Computed values

According to HSE, CoCrO$_{3}$ (cobalt chromium oxide) (R-3, no. 148) has a sizes of the largest moments within atomic spheres (Cr) of 2.40 μB. According to HSE, K2WOCl5 (I4mm) has a sizes of the largest moments within atomic spheres (W) of 0.31 μB. According to HSE, Mn$_{3}$(AsO$_{4}$)(OH)$_{4}$ (Pnma, no. 62) has a sizes of the largest moments within atomic spheres (Mn) of 4.25 μB. At the HSE level, Na2CoGa2O6 (C2/m) shows a sizes of the largest moments within atomic spheres (Co) of 1.07 μB. According to HSE, LaMg$_{2}$CrH$_{8}$ (lanthanum magnesium chromium hydride) (P-3m1, no. 164) has a sizes of the largest moments within atomic spheres (Cr) of 0.74 μB. According to HSE, Sc$_{2}$BrCl$_{3}$ (C2/m, no. 12) has a sizes of the largest moments within atomic spheres (Sc) of 0.54 μB. At the HSE level, NaBaMnCl6 (C2) shows a sizes of the largest moments within atomic spheres (Mn) of 3.75 μB. According to HSE, (O$_{2}$)Zn$_{2}$F$_{6}$ (P2/c, no. 13) has a sizes of the largest moments within atomic spheres (O) of 0.30 μB, a sizes of the largest moments within atomic spheres (F) of 0.20 μB and a sizes of the largest moments within atomic spheres (Zn) of 0.15 μB. According to HSE, NaHgOsO$_{4}$ (sodium mercury osmium oxide) (Cmcm, no. 63) has a sizes of the largest moments within atomic spheres (Os) of 0.32 μB and a sizes of the largest moments within atomic spheres (O) of 0.13 μB. According to HSE, Sr$_{5}$InS$_{6}$ (strontium indium sulfide) (C2/m, no. 12) has a sizes of the largest moments within atomic spheres (In) of 0.31 μB. According to HSE, RbWO(P$_{2}$O$_{7}$) (P2$_{1}$/c, no. 14) has a sizes of the largest moments within atomic spheres (W) of 0.34 μB. According to HSE, Ce$_{2}$PrTbN$_{4}$ (cerium praseodymium terbium nitride) (P2/m, no. 10) (remark: 4f moments left out) has a sizes of the largest moments within atomic spheres (Ce) of 0.88 μB.